crystal; symmetry; system; theory; remark; result
tetragonal BaMnSbF; P4/nmm, no. 129; -; r²SCAN+rVV10; -; "mean Bader effective charge QB of Ba 1.55 e; mean Bader effective charge QB of Mn 0.67 e; mean Bader effective charge QB of Sb -1.35 e; mean Bader effective charge QB of F -0.86 e"
rhombohedral Y-Hf-Zn compound Y2Hf3Zn2; R3m, no. 160; substitutional mercury on the zinc site (HgZn) (next to 4 Hf, 4 Y and 3 Zn), on 1 of 8 sublattice sites; PBEsol; -; substitution energy -0.1 eV
La2NiSiI2; P3m1; -; r²SCAN+rVV10; -; ΔEf -1.3 eV atom⁻¹
L21 TiFe2Ge; -; -; TASK; -; calculated min. direct gap 0.498 eV
monoclinic Zr3O3N2; Cm, no. 8; oxygen vacancy (VO), crystallographic site 2a located at 0.9, 0, 0.55; r²SCAN with HSE06 band edges; further charges may be stable; "number of unpaired electrons in the +2 charge state 0.00; number of unpaired electrons in the +1 charge state 1; number of unpaired electrons in the 0 charge state 0.00"
cubic PbZr3O4F6; Fm-3m, no. 225; mobile electrons; HSE06+SOC; -; "300 K Seebeck coefficient when doped to 1e+18 carriers per cubic centimeter -647 μV K⁻¹; 300 K Seebeck coefficient when doped to 1e+19 carriers per cubic centimeter -449 μV K⁻¹; 300 K Seebeck coefficient when doped to 1e+20 carriers per cubic centimeter -256 μV K⁻¹; 300 K Seebeck coefficient when doped to 1e+21 carriers per cubic centimeter -81 μV K⁻¹"
tetragonal Ba2LuO3Br; P4/nmm, no. 129; -; HSE06; -; "calculated Eg (direct) 4.88 eV; calculated band gap in the presence of spin-orbit coupling 4.79 eV; calculated direct gap Eg,dir with spin-orbit coupling included 4.79 eV"
cubic barium zirconium iridium oxide (Ba2ZrIrO6); Fm-3m, no. 225; -; r²SCAN; -; "magnetic polarization J 0.084 T; spin polarization ratio at the Fermi level -100 %"
monoclinic SF6; -; (11-1) slab; r²SCAN+rVV10; -; surface formation energy 0.1 J/m²
tetragonal AgSbSeS; P4/mmm, no. 123; -; r²SCAN; -; "abs. cross section per particle volume (small sphere in water, 400–700 nm) 23 μm²/μm³; abs. cross section per particle volume (small sphere in water, 700–1350 nm) 4.9 μm²/μm³"
Ba2IrAgZn6; Fm-3m; -; r²SCAN; -; "ωp 2.02 eV; Fermi velocity vF (rms) 3.04 ×10⁵ m/s; ρλ 45.0 ×10⁻¹⁶ Ω m²"
LaPd2Bi2; P21/m; -; r²SCAN+rVV10; -; "ωp 3.61 eV; Fermi velocity vF (rms) 5.26 ×10⁵ m/s; ρλ 21.5 ×10⁻¹⁶ Ω m²; smallest principal plasma frequency 2.83 eV; ħω_p (max) 4.09 eV; ρλ product along the best axis 17.4 ×10⁻¹⁶ Ω m²"